infinite-layer YNiO₂
functional: GGA-PBEsol
unit cell volume (Z = 1): 44.68 Å³
volume per atom: 11.17 Å³

barium magnesium antimonide (BaMgSb₂) (space group #187)
functional: r2SCAN+rVV10
conventional cell volume (Z = 1): 137.1 Å³

intermetallic Ca₆AuIn (space group #12)
functional: GGA-PBE
cell volume (16 atoms): 547.5 Å³

thulium platinum germanide (TmPtGe₂) (space group #71)
functional: r2SCAN meta-GGA
volume of the conventional unit cell: 604.8 Å³
number of atoms in the cell: 32

lanthanum rhodium sulfide (LaRhS) (space group #198)
functional: GGA-PBE
volume of the conventional unit cell: 252.0 Å³
number of atoms in the cell: 12

luzonite AlGa3As4 (space group P-43m)
functional: PET-OMAD-S (machine-learned potential)
unit cell volume (8 atoms): 182.3 Å³
volume per atom: 22.78 Å³

Zn₄SnSiO₈ (space group #82)
functional: r2SCAN meta-GGA
unit cell volume: 345.3 Å³
number of atoms in the cell: 28

PtNi2 (space group P-3m1)
functional: PET-OMat-S (machine-learned potential)
unit cell volume: 38.13 Å³
number of atoms in the cell: 3
volume per atom: 12.71 Å³

Gd2Pd3Ge2 (space group Pmma)
functional: PBE+U
cell volume (Z = 2): 286.0 Å³
volume per atom: 20.43 Å³

intermetallic CaY₂Cu (space group #123)
functional: r2SCAN meta-GGA
unit cell volume: 116.8 Å³
number of formula units Z: 1
volume per atom: 29.19 Å³

tin platinum sulfide (SnPtS₄) (space group #164)
functional: DFT-LDA
volume of the unit cell (6 atoms): 114.4 Å³
volume per atom: 19.07 Å³

HgIn2Se4 (space group I-4)
functional: optB86b-vdW
volume of the unit cell: 403.9 Å³
number of formula units Z: 2